Computed values

HSE gives rhombohedral Sn₃BaS₄ in R-3m a computed energy gap of 0.6 eV. HSE gives monoclinic La₁₀Ge₃Se₇ in C2/m a computed energy gap of 0.0 eV. HSE12 gives MnCoFe6Pd2Ni2 in Pm (1 + 1 superlattice) a computed energy gap of 0.0 eV. r²SCAN predicts that the (101) surface plane of tetragonal SnNi₂Hf₂ in P4₂/mnm (9.7 Å film) has a computed energy gap of 0.0 eV. HSE06+D3(BJ) gives trigonal SnHfS₄ in P3m1 (+0.75% biaxial strain in the (0001) plane) a computed energy gap of 2.0 eV. HSE06@PBE gives monoclinic TaBiPb₂O₆ in C2/m a computed energy gap of 2.7 eV. r2SCAN+rVV10 predicts that monoclinic C₅H₅Br₅ in P2₁/c has a computed energy gap of 3.9 eV. SCAN predicts that Ag7AsS6 in P213 has a computed energy gap of 0.8 eV.